Mn₃In₂Sb₃O₁₄ (space group No. 12) | r²SCAN+U | elastic constant (C44) 99.3 GPa | elastic constant (C55) 91.7 GPa | elastic constant (C66) 76.8 GPa | elastic constant (C15) 23.4 GPa | elastic constant (C25) -11.6 GPa | elastic constant (C35) 14.6 GPa